With DFT (r2SCAN), we obtain for pyrite-type ZnS2 a high-frequency dielectric constant of 7.54, a frequency of the lowest Γ-point optical mode of 77 cm^-1, a frequency of the highest optical mode at the Γ point (LO–TO splitting included) of 502 cm^-1 and a Pekar factor 1/ε∞ − 1/ε_0 of 0.0716.